At the DFT (r2SCAN) level, Sn3CuAu2 [R-3c, rhombohedral] shows a crystal density of 10.41 g/cm3, a ⟨dNN⟩ of 2.701 Å, a unit-cell edge length a of 7.472 Å, a c of 16.10 Å and a ⟨dNN⟩ (Au site, 8-fold coordination) of 2.806 Å. At the DFT (r2SCAN) level, amorphous B12Fe88 (remark: a learned potential made the glass) shows a phonon heat capacity Cv(500 K) in the harmonic approximation of 0.472 J/(g K) and a phonon heat capacity Cv(600 K) in the harmonic approximation of 0.479 J/(g K). According to HSE06 with spin–orbit coupling, Ca4Te2SeS [P2/m, monoclinic] has an intrinsic Seebeck coefficient at 900 K with DOS scattering of 216 μV K⁻¹. According to r²SCAN+rVV10, RbInSnCl4 [I4mm, tetragonal] has a ΔE_hull of 141 meV/atom, a cohesive energy of 3.14 eV atom⁻¹, a crystal density of 3.18 g/cm3 and a formation enthalpy with spin-orbit coupling of -1.389 eV atom⁻¹. According to r²SCAN+rVV10, KSmSe2 [R-3m, rhombohedral] has an ω_max of 208 cm^-1, a frequency of the highest longitudinal optical (LO) mode at the Γ point of 208 cm^-1, a ⟨ωph⟩ of 123 cm^-1, a Debye temperature ΘD based on the mean phonon frequency ⟨ω⟩ of 235 K, a maximum phonon gap width Δω_max of 0 cm^-1 and a zero-point vibrational energy (ZPVE) of 22.8 meV/atom. At the AMSET (on r²SCAN's bands) level, ordered ZnSe0.5S0.5 [Pca2_1, orthorhombic] shows an electron mobility in the cell of 343.5 cm² V⁻¹ s⁻¹ and a μh in the photovoltaic cell of 27.0 cm² V⁻¹ s⁻¹. At the the study of a defect in HSE06 (with r²SCAN+rVV10's lattice and size correction) level, As_Mg in MgBeTe2 [I-42d, tetragonal] shows an EC − ED (HSE06) of 1.45 eV, a HSE06 defect acceptor level above the VBM of 1.68 eV and a distance of the deepest charge transition level from the closer band edge, calculated with HSE06 of 1.39 eV. According to rVV10, a 2D form of Te2Se [R3m, rhombohedral] (thickness of 2 layers) has a cleavage energy Ecl of 0.48 J m⁻². At the DFT (r2SCAN) level, Sn2CdS2Se [P3m1] shows a volume per atom of 24.2 A^3/atom. At the r²SCAN+rVV10 level, Ag8Se6S [Pm-3, cubic] shows an average partial charge on silver by Bader partitioning of 0.34 e, an average partial charge on selenium by Bader partitioning of -0.33 e and an average partial charge on sulfur by Bader partitioning of -0.76 e. According to DFT-PBEsol, HgAl2Te4 [I-4, tetragonal] has a second-order elastic constant C13 of 25.02 GPa, a second-order elastic constant C33 of 45.72 GPa, a second-order elastic constant C44 of 25.13 GPa, a VRH Poisson's ratio of 0.260, a longitudinal sound velocity vl (polycrystalline) of 3.059 km s⁻¹ and a shear sound speed (polycrystalline) of 1.742 km s⁻¹. According to DFT (r2SCAN), amorphous Hf0.58Si0.42O2 (remark: a learned potential made the glass) has a low-frequency dielectric constant of 10.871. According to DFT (r2SCAN), Ti3WIr2 [Cmmm, orthorhombic] has a DOS(EF) (with SOC) of 0.36 per eV per atom and a SOC-corrected cohesive energy of 6.45 eV atom⁻¹. At the DFT (r2SCAN) level, Ca3Al2(SeO3)6 [R-3c, rhombohedral] (temperature: 300 K) shows a cubic-to-harmonic force ratio in percent at classical thermal displacements of 15, a percent of heat-carrying phonon scattering due to four-phonon processes of 4 and a percent of lattice heat conduction due to interband phonon tunneling of 14. According to DFT (r2SCAN), RaGd2F8 [C2/m, monoclinic] has an enthalpy of formation of -4.35 eV atom⁻¹. At the PBEsol+DMFT level, Co2AuSn2 [P3m1, trigonal] (under an applied pressure of 3 GPa) shows a largest long-lived d-shell local moment in the paramagnetic state of 0.418 Bohr magnetons, a largest unscreened (instantaneous) d-shell local moment of 1.445 Bohr magnetons and a mass enhancement m*/m of 1.609.